First-principles data

Rb2NaCrH6 (space group Fm-3m) was studied in r2SCAN, where its magnetic transition temperature from mean-field theory (MFT) equals 6.2 K, its Curie-Weiss temperature θ_CW equals -19 K, its width of the magnon spectrum equals 2.1 meV and its maximum magnon velocity equals 1.4 km s⁻¹.
Within r2SCAN+rVV10, C12H12CoN4O4 (space group C2/c) is found to have a magnetic transition temperature from mean-field theory (MFT) of 45 K and a Curie-Weiss temperature θ_CW of -46 K.